r²SCAN run on Cs2Cu3PdF12 [R-3m, No. 166] finished: density of states effective mass for electrons = 2.9 m0, effective density of states in the conduction band at 300 K = 1.2e+20 per cm³, separation between the lowest conduction band and the next one of the same spin = 0.06 eV, separation between the spin-up and spin-down conduction band minima = 0.20 eV, valence-band hole effective mass = 4.1 m0, hole DOS mass mdh = 5.2 m0
PBEsol+DMFT run on CoPt2Ni4, (100) film, about 8 Å thick (on the ordered crystal's own axes) finished: largest screened d-shell local moment in the paramagnetic phase = 1.664 μ_B, largest equal-time local magnetic moment of any d shell = 1.929 μ_B, ratio of the quasiparticle effective mass to the band mass = 3.622
r²SCAN run on Ta3Nb4Ni6 [R-3m, No. 166] finished: real part ε1 of the complex permittivity for 633 nm light = -2.7, Im(ε) at 633 nm = 24
HSE06+SOC run on Li3BO3 [P21/c], electrons finished: thermoelectric power at 600 K and a carrier density of 1e+18 cm⁻³ = -544 μV/K, thermoelectric power at 600 K and a carrier density of 1e+19 cm⁻³ = -347 μV/K, thermoelectric power at 600 K and a carrier density of 1e+20 cm⁻³ = -164 μV/K
SCAN run on PbHfSe3 [Amm2, No. 38] finished: mean atomic volume = 28.7 A^3/atom
r2SCAN+SOC run on chalcopyrite ZnSnN2 [I-42d, No. 122] (remark: The undoped crystal's own electrons and holes change the coefficient by 10 μV/K or more up to 10¹⁹ per cm³ at 600 K and up to 10²⁰ at 900 K, and the second set's often at heavier doping and lower temperature too. Those values, of which some even have their sign reversed, hang on the gap, and on giving electrons and holes the same relaxation time. r2SCAN usually makes a gap too narrow. HSE06 gives these bands a gap of 1.18 eV) finished: intrinsic a-axis thermopower at 300 K = -515 μV/K, intrinsic a-axis thermopower at 600 K = -226 μV/K, intrinsic a-axis thermopower at 900 K = -143 μV/K, Seebeck coefficient along c at zero doping and T = 300 K = -510 μV/K, Seebeck coefficient along c at zero doping and T = 600 K = -223 μV/K, Seebeck coefficient along c at zero doping and T = 900 K = -140 μV/K
r²SCAN run on BaRhP [Cmce, No. 64] finished: shear modulus μ = 28.2 GPa, modulus of elasticity = 75.4 GPa, Poisson's ratio ν = 0.34, density = 6.10 g cm⁻³, bulk modulus (K) = 69.6 GPa, Ranganathan–Ostoja-Starzewski anisotropy index = 3.2
r2SCAN+rVV10 shifted to the HSE06 gap run on InSb2S4Cl [C2/m, No. 12] finished: theoretical E_onset − Eg = 0.08 eV, direct absorption onset at α = 10 μm⁻¹ = 2.73 eV, direct-transition absorption coefficient α(589 nm) = 0.00 per μm, η_max of an ideal 0.5 μm thick solar cell (direct transitions only) = 16.1 %
r²SCAN run on Co3Ir2Pt2 [C2/m, No. 12] finished: Co-projected spin moment magnitude from a calculation with spin-orbit coupling = 2.11 μ_B, Ir-projected spin moment magnitude from a calculation with spin-orbit coupling = 0.35 μ_B, Pt-projected spin moment magnitude from a calculation with spin-orbit coupling = 0.30 μ_B, net spin magnetic moment including spin–orbit interaction = 7.27 μB per formula unit
r²SCAN run on CaNi2Sb2 [I4/mmm, No. 139] finished: average interband dielectric loss factor ε″ over the 800–2500 nm band = 15
HSE run on double perovskite Sr2YOsO6 finished: theoretical VBM–CBM gap = 2.17 eV
r2SCAN+rVV10 run on Ti2VW [Fm-3m, No. 225], (210) surface finished: workfunction = 3.89 eV
r2SCAN+rVV10 run on cubic Ar(110) covered by cubic CuI(110) finished: work per unit area to separate the interface into two free surfaces = 0.09 J/m2, shortest nearest-neighbour distance across the interface = 3.86 angstrom, interface dipole potential step ΔV = 0.05 eV
r2SCAN+rVV10 run on Ca5Sb2 [C2/c, No. 15] finished: average Ca Bader charge = 0.98 e, average Sb Bader charge = -2.45 e
r²SCAN run on V2CuAl [I4/mmm, No. 139] finished: volume-normalized absorption cross section of a small nanosphere in water (400–700 nm) = 8.9 μm²/μm³, volume-normalized absorption cross section of a small nanosphere in water (700–1350 nm) = 4.7 μm²/μm³
r²SCAN run on BaMg9In2 [I4_1/amd, No. 141] finished: width of the photon-energy range with hyperbolic dispersion = 0.00 eV, average interband dielectric loss factor ε″ over the 800–2500 nm band = 61
r²SCAN run on ScNi2Ge2 [P4/nmm, No. 129] finished: bare Drude plasma energy = 4.91 eV, minimum Drude plasma frequency over polarization directions = 4.70 eV, lowest volume plasmon energy Ep = 17.31 eV, absorptance averaged over the solar spectrum in the opaque limit = 43 %, VLT (10 nm film) = 30 %, width of the photon-energy range with hyperbolic dispersion = 0.00 eV
r²SCAN run on Hf2MnPt [P4/mmm, No. 123] finished: Fermi-level DOS including spin-orbit effects = 0.82 per eV per atom, E_coh (SOC) = 5.65 eV per atom
r²SCAN run on La6Co13In [I4/mcm, No. 140] finished: Fermi-level density of states = 0.68 per eV per atom
MACE-MPA-0+D3(BJ) (machine-learned potential) run on SrSn3Ti4O12 [Amm2, No. 38], P = 8 GPa finished: mean atomic volume = 11.9 A^3/atom
r²SCAN run on YPdCuSi2 [I-4m2, No. 119] finished: ρλ product along the least favorable axis = 15.6 ×10⁻¹⁶ Ω m²
HSE06+SOC run on Sr5As4 [Cmce] finished: intrinsic carrier concentration at 600 K = 1.1e+16 per cm³, intrinsic carrier concentration at 900 K = 5.7e+17 per cm³
r²SCAN run on Mg2ScTaO6 [R3, No. 146] finished: stiffness matrix element C11 = 314 GPa, stiffness matrix element C12 = 126 GPa, stiffness matrix element C13 = 101 GPa, stiffness matrix element C33 = 281 GPa, stiffness matrix element C44 = 94.3 GPa, stiffness matrix element C14 = 8.1 GPa
r2SCAN with HSE06 band edges run on CuAl2 on c-BN(001) (remark: this method failed its lab check) finished: Ec − EF at the interface = 2.72 eV, EF − Ev at the interface = 3.06 eV